{"formula": "tetragonal intermetallic NbRh3Ga2", "sg": "P4/mmm", "xc": "HSEsol", "density of states within about 0.2 eV of the Fermi level [states/eV per atom]": 0.261, "shear modulus (Hill average) [GPa]": 109.3, "Young's modulus (Hill average) [GPa]": 285.9, "elastic constant C11 [GPa]": 384.8, "elastic constant C12 [GPa]": 173.3, "elastic constant C13 [GPa]": 183.0}
{"formula": "orthorhombic WP2", "case": "under biaxial strain of +2% in the (001) plane, other dimensions fixed", "xc": "r²SCAN", "density of states within about 0.2 eV of the Fermi level [states/eV per atom]": 0.183, "energy relative to the unstrained cell [meV/atom]": 17.32, "mean in-plane stress, positive in tension [GPa]": 8.932}